Computed values

Within r2SCAN+rVV10, a film of hexagonal Pm(0001) on cubic Fe(110) is found to have a work of separation of 3.29 J/m², a shortest distance across of 2.68 Å and a contact potential of -1.66 eV.
Sr2LaTaO6 (P2_1/c) was studied in r2SCAN, where its electrons per atom (filled shells, La 5d) equals 1.2, its band centre from the valence band top (filled shells, La 5d) equals -2.17 eV, its electrons per atom (filled shells, La 4f) equals 0.3, its band centre from the valence band top (filled shells, La 4f) equals -1.13 eV, its electrons per atom (filled shells, Ta 5d) equals 2.3 and its band centre from the valence band top (filled shells, Ta 5d) equals -3.04 eV.
Within r2SCAN+rVV10, Ba2MgS3 (Pnma) (at 600 K) is found to have a median free path (heat carriers) of 19 nm, a median speed (heat carriers) of 2.3 km/s and a median lifetime (heat carriers) of 7.7 ps.
ScMgSi (I4/mmm) was studied in r2SCAN, where its wavelength (dip in reflectance) equals 700 nm and its reflectance (dip in reflectance) equals 46 %.